First-principles data

Compound & Space group & Functional & Cell volume per atom [A^3/atom] \\
\hline
tetragonal Mg$_2$ZrCu & No. 139 & DFT (r2SCAN) & 19.1 \\